- Cu3Os4O12 [Im-3]: r²SCAN (remark: the magnetic order is undecided) maximum atomic magnetic moment μ_max 0.81 μ_B, spontaneous magnetization 0.00 T, magnitude of the spin polarisation of the Fermi-level density of states 0.00 %
- Ba3SeO6 [R-3], Sr substituting for Ba (6-fold site), 1 in 9: WC (remark: doubtful: it includes the strain energy of another functional's geometry) ΔE_sub -0.81 eV
- wolframite InTaO4 [P2/c], Zn substituting for Ta, 1 in 4: r²SCAN lattice parameter a 4.802 angstrom, cell length b 5.835 angstrom, cell length c 5.196 angstrom, ⟨d⟩ from the doped site to its 6 NNs 2.037 angstrom, relative variation of the volume per atom 0.354 %
- UCo6Ge6 [P6/mmm]: HSE12 (remark: doubtful: the cells may be in different spin or electronic states, so their differences needn't come from the stated change) average DOS within approximately ±0.4 eV of the Fermi level 0.260 states/eV per atom, spin polarisation of the electronic states near the Fermi level 0.82 %, largest single-site spin moment (m_max) 1.906 μ_B